r²SCAN+DMFT at 600 K with a fixed double counting run on NdFe2Ge2 [I4/mmm] (remark: 4f levels left out; 4f moments left out) finished: magnetic-ion character at the poorer band edge in DMFT, set to 0 if gapless or if a wide band determines the gap = 0.00 %, mean persistent Fe moment (DMFT) = 1.46 Bohr magnetons
r²SCAN shifted to the HSE06 gap run on ferroelectric colemanite (CaB3O4(OH)3·H2O) finished: refractive index at 589 nm for light polarized along b = 1.59, refractive index at 589 nm in a direction 28° from the a axis = 1.59, n(589 nm) at 49° from c = 1.61 [expt.: Ca2B6O11(H2O)5 (colemanite, P21/c): refractive index 1.59 (at 589 nm, single value)]
SCAN run on Ti2BTe [R-3m] finished: electronic density of states near the Fermi level (within about 0.2 eV) = 0.591 states/eV per atom, mean carrier speed at the Fermi energy = 3.607 10⁵ m/s
r²SCAN+rVV10 run on NbPt3S8 [P-3m1], +1.2% biaxial strain in the (0001) plane finished: electronic density of states near the Fermi level (within about 0.4 eV) = 0.196 states/eV per atom
HSE06 run on cadmium metagermanate [R3c], on the lattice of ZnGeO3 finished: onset energy of strong light absorption (abs. coeff. 10/μm) = 5.749 eV, spectral reflectance at 589 nm = 10.21 %, RI at 589 nm = 1.939, optical constant k at λ = 589 nm = 0.000, RI at 193 nm = 2.260, optical constant k at λ = 193 nm = 0.239
r²SCAN with HSE06's shift run on melt-quenched amorphous Si0.54B0.36P0.1Ox (remark: a learned potential made the glass) finished: calculated band gap energy by the Tauc method = 7.88 eV, refractive index at a wavelength of 633 nm = 1.460
r²SCAN run on Rb2Sr2TeO6 [C2/m] finished: E_hull = 43 meV atom⁻¹, E_coh = 4.32 eV atom⁻¹, ρ = 4.50 g/cm^3, spin-orbit-corrected formation energy per atom = -2.093 eV atom⁻¹
r²SCAN+U run on KCo3Fe(PO4)3 [Pnnm] finished: P 3p orbital occupancy per atom = 1.0, centre of gravity of the occupied P 3p states with respect to the top of the valence band = -6.85 eV, O 2p orbital occupancy per atom = 5.1, centre of gravity of the occupied O 2p states with respect to the top of the valence band = -4.68 eV